DFT results

Calculations on a nickel atom occupying a vanadium lattice site in AlVO4 in C2/m, #12 with r2SCAN with HSE06 band edges (remark: further charges may be stable) yield a unpaired electrons (charge +2) of 1, a unpaired electrons (charge 0) of 1 and a unpaired electrons (charge -2) of 3.

Calculations on a nitrogen atom occupying an oxygen lattice site in Ba5Bi2O10 in Cc, #9 (4a site at (0.32, 0.07, 0.13)) with r2SCAN with HSE06 band edges yield a unpaired electrons (charge +1) of 0.00, a unpaired electrons (charge 0) of 1 and a unpaired electrons (charge -1) of 0.00.

With r2SCAN with HSE06 band edges, we obtain for a sulfur-site vacancy in NaCuZrS3 in Cmcm, #63 (8f (0, 0.37, 0.56)) a unpaired electrons (charge +2) of 0.00, a unpaired electrons (charge +1) of 1 and a unpaired electrons (charge 0) of 0.00.

Calculations on a tantalum atom occupying a cadmium lattice site in wurtzite CdSe in P63mc, #186 with r2SCAN+rVV10 with HSE06 band edges (remark: further charges may be stable) yield a unpaired electrons (charge +3) of 0.00, a unpaired electrons (charge +2) of 1 and a unpaired electrons (charge +1) of 2.

Calculations on interstitial oxygen in tetragonal perovskite BaTiO3 with r2SCAN with HSE06 band edges (remark: By its imaginary polar vibration the perfect crystal would distort at 0 K, and these numbers are for the undistorted form) yield a unpaired electrons (charge +2) of 0.00, a unpaired electrons (charge +1) of 1, a unpaired electrons (charge 0) of 0.00 and a unpaired electrons (charge -2) of 0.00.

With r2SCAN with HSE06 band edges, we obtain for a nitrogen-site vacancy in BeCN2 in I-4m2, #119 a unpaired electrons (charge +1) of 0.00, a unpaired electrons (charge 0) of 1, a unpaired electrons (charge -2) of 1 and a unpaired electrons (charge -3) of 0.00.

With r2SCAN with HSE06 band edges, we obtain for a chromium atom occupying a copper lattice site in Cu2CdSiTeSe3 in Cm, #8 a unpaired electrons (charge +1) of 4 and a unpaired electrons (charge 0) of 5.

With r2SCAN+rVV10 with HSE06 band edges, we obtain for an antimony atom occupying a tin lattice site in SnPO3F in P21/c, #14 (remark: further charges may be stable) a unpaired electrons (charge +1) of 0.00, a unpaired electrons (charge 0) of 1 and a unpaired electrons (charge -1) of 0.00.